Calculated properties

When triclinic TlMnS2O8 (space group P-1, #2) is calculated with r2SCAN+U, the energy of formation is -1.6 eV/atom.